{"formula": "K2NiF4-type Ba₂SnO₄", "case": "neutral O-site vacancy, O-rich conditions", "xc": "DFT (r2SCAN)", "energy of formation [eV]": 4.8}
{"formula": "Ge3SSeTe", "sg": "P3m1", "case": "neutral S vacancy, 24-atom cell, from the pure elements", "xc": "DFT (PBEsol)", "energy of formation [eV]": 2.4}
{"formula": "ordered Sn₀.₅Si₀.₅O₂", "sg": "C222₁", "case": "neutral Si-site vacancy, 24-atom host supercell, chemical potentials taken from the elemental phases", "xc": "PET-OMat-S (machine-learned potential)", "energy of formation [eV]": 14.2}
{"formula": "ZrTaN₂", "sg": "P-6m2", "case": "neutral C at an interstitial site, 36-atom host supercell, chemical potentials taken from the elemental phases", "xc": "DFT (PBEsol)", "energy of formation [eV]": 5.1}
{"formula": "Zn₅SSe₃Te", "sg": "Imm2", "case": "neutral Se-site vacancy (site 2 of 3), 30-atom host supercell, chemical potentials taken from the elemental phases", "xc": "DFT (PBEsol)", "remark": "doubtful: it includes the strain energy of another functional's geometry", "energy of formation [eV]": 3.7}
{"formula": "pyrochlore In₂Mn₂O₇", "case": "neutral Mn-site vacancy, 44-atom host supercell, chemical potentials taken from the elemental phases", "xc": "revTPSS", "remark": "doubtful: it includes the strain energy of another functional's geometry", "energy of formation [eV]": 10.9}
{"formula": "ScAlN2", "sg": "C2/m", "case": "neutral Al-on-Sc antisite (site 1 of 2), 24-atom cell, from the pure elements", "xc": "DFT (LDA)", "remark": "doubtful: it includes the strain energy of another functional's geometry", "energy of formation [eV]": 1.7}
{"formula": "Ru₂B₃", "sg": "P6₃/mmc", "case": "neutral native B interstitial, ruthenium-rich, 40 atoms/cell", "xc": "PET-MAD-S 1.6 (machine-learned potential)", "energy of formation [eV]": 2.3}